{"formula": "InxAl1−xAs (x = 0.4375)/InxGa1−xAs (x = 0.5625) heterostructure, strained to InP (001)", "xc": "HSE06 + spin-orbit coupling", "conduction band offset E_c(In0.5625Ga0.4375As) − E_c(In0.4375Al0.5625As) [eV]": -0.624, "valence band offset E_v(In0.4375Al0.5625As) − E_v(In0.5625Ga0.4375As) [eV]": -0.303, "calculated bandgap of In0.4375Al0.5625As [eV]": 1.528, "calculated bandgap of In0.5625Ga0.4375As [eV]": 0.601}
{"formula": "InAs/AlxGa1−xSb (x = 0.375) heterostructure, strained to InAs (001)", "xc": "HSE06 + spin-orbit coupling", "conduction band offset E_c(Al0.375Ga0.625Sb) − E_c(InAs) [eV]": 1.223, "valence band offset E_v(InAs) − E_v(Al0.375Ga0.625Sb) [eV]": -0.458, "calculated bandgap of InAs [eV]": 0.300, "calculated bandgap of Al0.375Ga0.625Sb [eV]": 1.064}
{"formula": "BaxPb1−xTiO3 (x = 0.5)/BaSnO3 heterostructure, strained to PrScO3 (001)", "xc": "a dielectric-dependent hybrid + spin-orbit coupling", "remark": "this method failed a lab check: barrier for electrons", "conduction band offset E_c(BaSnO3) − E_c(Ba0.5Pb0.5TiO3) [eV]": -0.381}
{"formula": "CdTe/MgTe on CdTe(001)", "xc": "HSE06 + spin-orbit coupling", "conduction band offset E_c(MgTe) − E_c(CdTe) [eV]": 1.01, "valence band offset E_v(CdTe) − E_v(MgTe) [eV]": 0.661, "calculated bandgap of CdTe [eV]": 1.27, "calculated bandgap of MgTe [eV]": 2.93}
{"formula": "LaGaO3/KTa0.25Nb0.75O3 on KTa0.25Nb0.75O3(001)", "xc": "a dielectric-dependent hybrid + spin-orbit coupling", "remark": "this method failed a lab check: barrier for electrons", "conduction band offset E_c(KTa0.25Nb0.75O3) − E_c(LaGaO3) [eV]": -2.316}
{"formula": "BaZrxTi1−xO3 (x = 0.5)/BaSnxGe1−xO3 (x = 0.25) heterostructure, strained to BaHf0.5Ti0.5O3 (001)", "xc": "a dielectric-dependent hybrid + spin-orbit coupling", "remark": "this method failed a lab check: barrier for electrons", "conduction band offset E_c(BaSn0.25Ge0.75O3) − E_c(BaZr0.5Ti0.5O3) [eV]": -2.035}
{"formula": "AlAs/In0.5Al0.5As0.6875P0.3125 on GaAs(001)", "xc": "HSE06 + spin-orbit coupling", "conduction band offset E_c(In0.5Al0.5As0.6875P0.3125) − E_c(AlAs) [eV]": 0.115, "valence band offset E_v(AlAs) − E_v(In0.5Al0.5As0.6875P0.3125) [eV]": -0.275, "calculated bandgap of AlAs [eV]": 1.971, "calculated bandgap of In0.5Al0.5As0.6875P0.3125 [eV]": 1.812}
{"formula": "MgS1−xSex (x = 0.1875)/GaAs heterostructure, strained to GaAs (110)", "xc": "HSE06 + spin-orbit coupling", "remark": "this method failed a lab check: barrier for electrons", "conduction band offset E_c(GaAs) − E_c(MgS0.8125Se0.1875) [eV]": -0.464}
{"formula": "Al0.8125Ga0.1875P/GaP on GaP(001)", "xc": "HSE06 + spin-orbit coupling", "conduction band offset E_c(GaP) − E_c(Al0.8125Ga0.1875P) [eV]": 0.488, "valence band offset E_v(Al0.8125Ga0.1875P) − E_v(GaP) [eV]": -0.478, "calculated bandgap of Al0.8125Ga0.1875P [eV]": 2.208, "calculated bandgap of GaP [eV]": 2.218}
{"formula": "β-Al0.5In0.25Ga1.25O3/β-(InxGa1−x)2O3 (x = 0.125) heterostructure, strained to β-Ga2O3 (−201)", "xc": "a dielectric-dependent hybrid + spin-orbit coupling", "conduction band offset E_c(β-In0.25Ga1.75O3) − E_c(β-Al0.5In0.25Ga1.25O3) [eV]": -0.312, "calculated bandgap of β-Al0.5In0.25Ga1.25O3 [eV]": 5.183, "calculated bandgap of β-In0.25Ga1.75O3 [eV]": 4.871}
{"formula": "Cd0.25Mg0.75S0.8125Se0.1875/GaAs heterostructure, strained to Ge (110)", "xc": "HSE06 + spin-orbit coupling", "remark": "this method failed a lab check: barrier for electrons", "conduction band offset E_c(GaAs) − E_c(Cd0.25Mg0.75S0.8125Se0.1875) [eV]": -0.158}
{"formula": "GaAs/In0.25Ga0.75As on In0.25Ga0.75As(001)", "xc": "HSE06 + spin-orbit coupling", "conduction band offset E_c(In0.25Ga0.75As) − E_c(GaAs) [eV]": -0.206, "valence band offset E_v(GaAs) − E_v(In0.25Ga0.75As) [eV]": 0.0618, "calculated bandgap of GaAs [eV]": 1.03, "calculated bandgap of In0.25Ga0.75As [eV]": 0.883}
{"formula": "In0.875Al0.125As0.25P0.75/In0.75Ga0.25As0.4375P0.5625 heterostructure, strained to AlP0.4375Sb0.5625 (001)", "xc": "HSE06 + spin-orbit coupling", "conduction band offset E_c(In0.75Ga0.25As0.4375P0.5625) − E_c(In0.875Al0.125As0.25P0.75) [eV]": -0.200, "valence band offset E_v(In0.875Al0.125As0.25P0.75) − E_v(In0.75Ga0.25As0.4375P0.5625) [eV]": -0.128, "calculated bandgap of In0.875Al0.125As0.25P0.75 [eV]": 1.37, "calculated bandgap of In0.75Ga0.25As0.4375P0.5625 [eV]": 1.04}
{"formula": "InxGa1−xAs (x = 0.5)/AlAs1−xSbx (x = 0.5625) heterostructure, strained to InP (001)", "xc": "HSE06 + spin-orbit coupling", "conduction band offset E_c(AlAs0.4375Sb0.5625) − E_c(In0.5Ga0.5As) [eV]": 0.858, "valence band offset E_v(In0.5Ga0.5As) − E_v(AlAs0.4375Sb0.5625) [eV]": -0.0307, "calculated bandgap of In0.5Ga0.5As [eV]": 0.652, "calculated bandgap of AlAs0.4375Sb0.5625 [eV]": 1.48}
{"formula": "In0.125Ga0.875As0.0625Sb0.9375/GaSb heterostructure, strained to GaSb (001)", "xc": "HSE06 + spin-orbit coupling", "conduction band offset E_c(GaSb) − E_c(In0.125Ga0.875As0.0625Sb0.9375) [eV]": 0.163, "valence band offset E_v(In0.125Ga0.875As0.0625Sb0.9375) − E_v(GaSb) [eV]": 0.013, "calculated bandgap of In0.125Ga0.875As0.0625Sb0.9375 [eV]": 0.413, "calculated bandgap of GaSb [eV]": 0.589}
{"formula": "PbHfO3/Sr0.5Pb0.5Hf0.5Sn0.5O3 heterostructure, strained to PbHfO3 (001)", "xc": "a dielectric-dependent hybrid + spin-orbit coupling", "remark": "this method failed a lab check: barrier for electrons", "conduction band offset E_c(Sr0.5Pb0.5Hf0.5Sn0.5O3) − E_c(PbHfO3) [eV]": 0.930}
{"formula": "GaN/AlxGa1−xN (x = 0.6875) heterostructure, strained to GaN (0001)", "xc": "HSE06 + spin-orbit coupling", "conduction band offset E_c(Al0.6875Ga0.3125N) − E_c(GaN) [eV]": 0.812, "calculated bandgap of GaN [eV]": 3.223, "calculated bandgap of Al0.6875Ga0.3125N [eV]": 4.447}
{"formula": "GaAs/Ge heterostructure, strained to GaAs (110)", "xc": "HSE06 + spin-orbit coupling", "remark": "this method failed a lab check: barrier for electrons", "conduction band offset E_c(Ge) − E_c(GaAs) [eV]": -0.0105, "experiment": "the interface of GaAs with Ge: conduction band offset 0.15 eV (in size, single crystal, approximate, non-degenerate Ge on non-degenerate GaAs, from heterojunction electrical characteristics)"}
{"formula": "AlxGa1−xAs (x = 0.5)/AlxGa1−xAs (x = 0.1875) heterostructure, strained to GaAs (001)", "xc": "HSE06 + spin-orbit coupling", "conduction band offset E_c(Al0.1875Ga0.8125As) − E_c(Al0.5Ga0.5As) [eV]": -0.238, "valence band offset E_v(Al0.5Ga0.5As) − E_v(Al0.1875Ga0.8125As) [eV]": -0.184, "calculated bandgap of Al0.5Ga0.5As [eV]": 1.96, "calculated bandgap of Al0.1875Ga0.8125As [eV]": 1.53}
{"formula": "AlAs1−xSbx (x = 0.9375)/InxAl1−xAs (x = 0.75) heterostructure, strained to AlSb (001)", "xc": "HSE06 + spin-orbit coupling", "conduction band offset E_c(In0.75Al0.25As) − E_c(AlAs0.0625Sb0.9375) [eV]": -1.10, "valence band offset E_v(AlAs0.0625Sb0.9375) − E_v(In0.75Al0.25As) [eV]": 0.152, "calculated bandgap of AlAs0.0625Sb0.9375 [eV]": 1.47, "calculated bandgap of In0.75Al0.25As [eV]": 0.524}
{"formula": "Si0.34375Ge0.65625/Si0.875Ge0.125 on Si0.75Ge0.25(110)", "xc": "HSE06 + spin-orbit coupling", "conduction band offset E_c(Si0.875Ge0.125) − E_c(Si0.34375Ge0.65625) [eV]": -0.197, "valence band offset E_v(Si0.34375Ge0.65625) − E_v(Si0.875Ge0.125) [eV]": 0.520, "calculated bandgap of Si0.34375Ge0.65625 [eV]": 0.728, "calculated bandgap of Si0.875Ge0.125 [eV]": 1.05}
{"formula": "KxNa1−xTaO3 (x = 0.5)/LaGaxSc1−xO3 (x = 0.5) heterostructure, strained to SrTiO3 (001)", "xc": "a dielectric-dependent hybrid + spin-orbit coupling", "remark": "this method failed a lab check: barrier for electrons", "conduction band offset E_c(LaGa0.5Sc0.5O3) − E_c(K0.5Na0.5TaO3) [eV]": 2.922}
{"formula": "β-Al0.25In0.25Ga1.5O3/β-(AlxGa1−x)2O3 (x = 0.375) heterostructure, strained to β-Ga2O3 (010)", "xc": "a dielectric-dependent hybrid + spin-orbit coupling", "conduction band offset E_c(β-Al0.75Ga1.25O3) − E_c(β-Al0.25In0.25Ga1.5O3) [eV]": 0.757, "calculated bandgap of β-Al0.25In0.25Ga1.5O3 [eV]": 5.02, "calculated bandgap of β-Al0.75Ga1.25O3 [eV]": 5.78}